compound & space group & functional & result \\
\hline
La3Mg3PtIn2 & P-62m & r2SCAN & shear modulus 23.4 GPa; Young's modulus 61.1 GPa; Poisson ratio 0.31; density 6.23 g/cm³; hydrostatic bulk modulus 53.1 GPa; universal anisotropy index 1.1 \\
HfTaMn & Imma & r2SCAN & shear modulus 63.5 GPa; Young's modulus 164 GPa; Poisson ratio 0.29; density 13.2 g/cm³; hydrostatic bulk modulus 128 GPa; universal anisotropy index 0.61 \\
Cr2MnC2 & Cmcm & r2SCAN & shear modulus 134 GPa; Young's modulus 335 GPa; Poisson ratio 0.25; density 6.69 g/cm³; hydrostatic bulk modulus 219 GPa; universal anisotropy index 0.26 \\
CaAg2Ge2 & I4/mmm & r2SCAN & shear modulus 32.7 GPa; Young's modulus 85.4 GPa; Poisson ratio 0.31; density 6.54 g/cm³; hydrostatic bulk modulus 73.6 GPa; universal anisotropy index 0.22 \\
MgZnS2 & I-42d & r2SCAN+rVV10 & shear modulus 26 GPa; Young's modulus 70 GPa \\
In2TeS5 & P1 & r2SCAN+rVV10 & shear modulus 10 GPa; Young's modulus 27 GPa \\
SnSe5 & C2/m & r2SCAN+rVV10 & shear modulus 18.2 GPa; Young's modulus 46.2 GPa; Poisson ratio 0.27; density 5.61 g/cm³; hydrostatic bulk modulus 27.3 GPa; universal anisotropy index 3.2 \\
SrGeF & R-3m & r2SCAN & shear modulus 38.2 GPa; Young's modulus 94.6 GPa; Poisson ratio 0.24; density 4.76 g/cm³; hydrostatic bulk modulus 59.9 GPa; universal anisotropy index 0.24 \\